compound; space group; functional; result
Li4Cr5Ti3O16; Cm, #8; Boltzmann equation in r²SCAN+U; "share of the lattice thermal conductivity that is tunnelling between modes at 300 K by the Boltzmann equation in r2SCAN+U 14.66 %; mean width of the phonons, as a share of their frequency, at 300 K by the Boltzmann equation in r2SCAN+U 2.98 %"
CaZn3Ti4O12; Im-3, #204; Boltzmann equation in r²SCAN+U; "share of the lattice thermal conductivity that is tunnelling between modes at 300 K by the Boltzmann equation in r2SCAN+U 35.84 %; ratio of the best direction's lattice thermal conductivity to the worst's at 300 K by the Boltzmann equation in r2SCAN+U 1.00; lattice thermal conductivity in its worst direction at 300 K by the Boltzmann equation in r2SCAN+U 3.60 W/(m K); mean width of the phonons, as a share of their frequency, at 300 K by the Boltzmann equation in r2SCAN+U 4.38 %; mean lattice thermal conductivity at 300 K by the Boltzmann equation in r2SCAN+U 3.60 W/(m K); mean lattice thermal conductivity in r2SCAN+U at 300 K in grains of 20 nm 3.14 W/(m K)"